Calculated properties

r²SCAN run on MgGaF5 (P212121) finished: valence-band separation E_v1 − E_v2 = 0.00 eV
r2SCAN+rVV10 run on Na3Bi2ScTe6 (C2/m, #12) finished: electron effective mass along the b axis = 0.53 m₀, effective mass of electrons at an angle of 2° to the crystallographic a axis = 0.63 m₀, effective electron mass at 2° to the ab-plane normal = 5.8 m₀
r²SCAN run on ScNbNi4Al2 (P4/mmm, #123) finished: occupation n_3p per Al atom = 2.6, occupied Al 3p band centre relative to E_F = -3.38 eV
r2SCAN with the coupling to phonons run on Mg3Ag3Ga8 (Immm, #71) finished: electronic heat capacity coefficient γ_el (r2SCAN functional) = 9.47 mJ/(mol K²)
SCAN run on eta-AuSn4 (Ccce, #68) finished: formation energy = -0.1 eV per atom; vs measured: AuSn4 (phase not stated): formation enthalpy -9.25 kcal/mol (298.15 K)
r2SCAN+rVV10, from the optical spectrum run on Ho3AsSeS (P6_3mc, #186) finished: Drude plasma energy ħω_p = 3.12 eV
r²SCAN run on ScMgNb (P4/nmm, #129) finished: shear modulus μ = 34.9 GPa, Young's modulus = 89.0 GPa, Poisson's ratio ν = 0.27, ρ = 4.14 g/cm³, modulus of hydrostatic compression = 63.4 GPa, A_U = 0.80
HSE run on LiSrTeBr (R-3m) finished: calculated minimum direct band gap = 3.97 eV, calculated E_g (with SOC) = 3.38 eV, calculated spin-orbit-corrected direct band-gap energy = 3.70 eV
r²SCAN run on Cd2SnPbSb4 (I-4, #82) finished: density of electronic states g(E) within roughly 0.4 eV on either side of the Fermi level = 0.105 states/eV per atom, highest Γ-point phonon frequency of the simulation cell = 174.1 cm^-1, mixing enthalpy with respect to I-42d CdSnSb2 and I-42d CdPbSb2 = 0.017 meV per atom
r2SCAN+D3(BJ)-ATM run on ZrAs (Fm-3m, #225) finished: density of electronic states g(E) within roughly 0.4 eV on either side of the Fermi level = 0.505 states/eV per atom
r²SCAN run on VFe4Co (P4/mmm) finished: logarithmic volume derivative of the magnetic moment = 0.99, modulus of hydrostatic compression = 165 GPa
r2SCAN+U run on YFe(AsO4)2 (I-4m2) finished: effective mass of holes in the a–b plane = 2.9 m₀, hole effective mass along c = 5.4 m₀
r2SCAN+rVV10 run on amorphous La61Nb39 oxide (remark: a learned potential made the glass; this method failed its lab check; its conductivities tend to be low) finished: Allen-Feldman thermal conductivity at 300 K = 0.707 W/m-K, heat diffusivity at 300 K = 0.328 mm²/s
r²SCAN run on BaSbAsO6 (P312, #149) finished: powder d_eff = 0.81 pm/V, maximum second-order NLO coefficient d for co-polarized fundamental and SH waves = 1.18 pm/V, Miller coefficient = 0.068 pm/V
r2SCAN+U run on Fe3Pa(BO3)4 (P1, #1) finished: avg. Bader charge (Fe) = 1.70 e, avg. Bader charge (Pa) = 3.05 e, avg. Bader charge (B) = 2.42 e, avg. Bader charge (O) = -1.49 e
r²SCAN run on U2SbN2 (P-3m1), (11-20) surface, 3.8 Å film finished: density of electronic states g(E) within roughly 0.2 eV on either side of the Fermi level = 0.882 states/eV per atom, spin polarisation in the vicinity of the Fermi level = 89.66 %, largest on-site spin moment = 1.340 μB
r2SCAN+rVV10 with HSE06 band edges run on BaGa2As2 (P2_1/c, #14), Si_As center, 4e site at (0.24, 0.68, 0.05), most favorable growth conditions for the defect (remark: further charges may be stable) finished: defect formation energy at the valence band maximum (q = -1) = 1.41 eV
r²SCAN run on CoTa3S6 (P6_322, #182) finished: minimum Co–S interatomic distance = 2.41 Å, minimum Ta–S interatomic distance = 2.47 Å
r²SCAN run on Y2Rh6BC (Fm-3m) finished: average on-site force constant of Y = 132 N/m, average on-site force constant of Rh = 156 N/m, average on-site force constant of B = 189 N/m, average on-site force constant of C = 176 N/m
r²SCAN run on Ta2NbW (Fm-3m, #225) finished: minimum Ta–Nb interatomic distance = 2.82 Å, minimum Ta–W interatomic distance = 2.82 Å
r2SCAN+rVV10 run on ordered Cs2Rb0.5Na0.5As (P-6m2, #187) finished: Na quadrupolar coupling magnitude = 3.79 MHz, highest pure quadrupole resonance frequency of sodium = 1.89 MHz
r2SCAN+rVV10 run on K5SnBi3 (P21/c) finished: mean K Bader volume = 25.9 Å³, mean Sn Bader volume = 32.3 Å³, mean Bi Bader volume = 65.2 Å³
r²SCAN run on Y7Ru2Te2(011) surface (Imm2, #44) finished: surface formation energy = 0.7 J/m²
r²SCAN run on ordered La2Hf0.5Ti0.5NbO3N3 (P1, #1) finished: calculated minimum direct band gap = 1.86 eV, calculated E_g (with SOC) = 1.79 eV